Computed values

1. rhombohedral Y8GeTe4S3 (R-3m): r²SCAN+rVV10 occupation n_4d per Y atom 2.2, occupation n_4s per Ge atom 1.3, occupied Ge 4s band center relative to the Fermi level -8.75 eV, occupation n_4p per Ge atom 3.2, occupied Ge 4p band center relative to the Fermi level -2.25 eV, occupation n_5s per Te atom 1.6
2. tetragonal CdSiN2 (I-42d): BEEF-vdW volume 12.2 Å^3/atom
3. TlPdRhF6 (P312): DFT (r2SCAN) m_h (∥ ab) 6.6 m0, c-axis hole effective mass 3.0 m0
4. monoclinic Cs2Rb3TlCl6 (C2/m): r²SCAN+rVV10 volume 36.6 Å^3/atom